Within r2SCAN+rVV10, NH4In(HPO3)2 (No. 186) is found to have a quadrupole coupling size (In) of 12.6 MHz and a highest NQR line (In) of 2.10 MHz.
Within r2SCAN meta-GGA, TiMn2GaC2 (P63/mmc) is found to have a quadrupole coupling size (Mn) of 10.5 MHz, a highest NQR line (Mn) of 3.14 MHz, a field gradient Vzz (Ga) of -10.2 ×10²¹ V/m², a field gradient's asymmetry (Ga) of 0.00, a quadrupole coupling size (Ga) of 42.1 MHz and a highest NQR line (Ga) of 21.0 MHz.
Within r2SCAN+rVV10, Ba3La3MgSe8 (No. 166) is found to have a quadrupole coupling size (La) of 24.9 MHz, a highest NQR line (La) of 5.18 MHz, a field gradient Vzz (Mg) of 0.05 ×10²¹ V/m², a field gradient's asymmetry (Mg) of 0.00, a quadrupole coupling size (Mg) of 0.255 MHz and a highest NQR line (Mg) of 0.077 MHz.
Within r2SCAN meta-GGA, AgZnScCl6 (No. 163) is found to have a quadrupole coupling size (Cl) of 16.8 MHz and a highest NQR line (Cl) of 8.58 MHz.
La4CoN (No. 12) was studied in r2SCAN+rVV10, where its quadrupole coupling size (N) equals 1.43 MHz and its highest NQR line (N) equals 1.10 MHz.
C4H18CaCl2O8 (No. 15) was studied in r2SCAN+rVV10, where its quadrupole coupling size (Cl) equals 3.39 MHz and its highest NQR line (Cl) equals 1.94 MHz.
Within r2SCAN meta-GGA, LaNiRhIn2 (No. 129) is found to have a quadrupole coupling size (Ni) of 3.38 MHz, a highest NQR line (Ni) of 1.69 MHz, a field gradient Vzz (Rh) of 5.40 ×10²¹ V/m² and a field gradient's asymmetry (Rh) of 0.00.
C8H9NS (P21/c) was studied in r2SCAN+rVV10, where its quadrupole coupling size (S) equals 30.4 MHz and its highest NQR line (S) equals 17.4 MHz.
Within r2SCAN meta-GGA, Li2GeSeS2 (No. 36) is found to have a quadrupole coupling size (S) of 28.5 MHz and a highest NQR line (S) of 14.3 MHz.
Within r2SCAN+U, CaCrAs2O7 (No. 14) is found to have a quadrupole coupling size (Cr) of 9.14 MHz and a highest NQR line (Cr) of 5.14 MHz.
NaCaScBr6 (No. 163) was studied in r2SCAN+rVV10, where its quadrupole coupling size (Ca) equals 0.595 MHz, its highest NQR line (Ca) equals 0.128 MHz, its field gradient Vzz (Sc) equals -0.153 ×10²¹ V/m², its field gradient's asymmetry (Sc) equals 0.00, its quadrupole coupling size (Sc) equals 0.814 MHz and its highest NQR line (Sc) equals 0.174 MHz.
GeTaF7 (No. 11) was studied in r2SCAN+rVV10, where its quadrupole coupling size (Ta) equals 2555 MHz and its highest NQR line (Ta) equals 524 MHz.
Ca2Pd4GaSn3 (No. 115) was studied in r2SCAN meta-GGA, where its quadrupole coupling size (Ga) equals 11.1 MHz and its highest NQR line (Ga) equals 5.57 MHz.
ordered Zn2Zr0.5Ti0.5O4 (No. 12) was studied in r2SCAN meta-GGA, where its quadrupole coupling size (Ti) equals 17.8 MHz and its highest NQR line (Ti) equals 3.79 MHz.
Within r2SCAN+U, NiGaCrO4 (Imma) is found to have a quadrupole coupling size (Ga) of 6.47 MHz, a highest NQR line (Ga) of 3.59 MHz, a field gradient Vzz (Cr) of -2.23 ×10²¹ V/m², a field gradient's asymmetry (Cr) of 0.19, a quadrupole coupling size (Cr) of 8.08 MHz and a highest NQR line (Cr) of 4.07 MHz.
Within r2SCAN meta-GGA, BaCo12B6 (No. 166) is found to have a quadrupole coupling size (B) of 0.658 MHz and a highest NQR line (B) of 0.340 MHz.